First-principles data

formula  symmetry  theory  remark  result
Au4 Ba1  P6$_{3}$/mmc  r2SCAN  -  magnetic moment 0.00 μB/formula unit
B4 Co1 Fe2 Ni1  Amm2  PBEsol  another spin order may be lower  magnetic moment 1.22 μB per formula unit
Co1 V1  Pm-3m  TPSS  -  total magnetic moment 1.95 μB/formula unit
V2MoWO10  P-4  HISS  not the ground state  magnetic moment per formula unit 2.00 μB
La3 Pd4 Si4  Immm  r2SCAN  -  net magnetic moment 0.00 μB per formula unit
V2NiSb2  P-6m2  r2SCAN  -  total magnetic moment 0.00 μB/formula unit
Pt1 Sb2 Sr3  Pnma  r2SCAN+rVV10  -  total magnetic moment 0.00 μB per formula unit
Cu1 Mn4 Te8  F-43m  r2SCAN  another spin order may be lower  net moment 13.34 μB per formula unit
Cr1 Hf2 N3  Immm  r2SCAN-L  another spin order may be lower  total spin moment 2.46 μB/formula unit
Ca1 Ge4 Mn3 O12  Im-3  r2SCAN  -  net moment per formula unit 0.00 μB
C1 Co1 Y2  Immm  r2SCAN+rVV10  -  net moment per formula unit 0.00 μB
LaBiOS2  P21/m  r2SCAN+rVV10  -  total magnetic moment per formula unit 0.00 μB
delafossite CuCrO$_{2}$  -  PBE+D3  in its own antiferromagnetic order  total magnetic moment per formula unit 0.00 μB
Co2 Fe1 Ga1  Fm-3m  r2SCAN  -  magnetic moment 5.16 μB/formula unit
PuAl3  Pm-3m  r2SCAN  not the ground state; doubtful  magnetic moment per formula unit 5.45 μB
TbTcAl  Imma  r2SCAN  4f moments left out  magnetic moment 0.00 μB per formula unit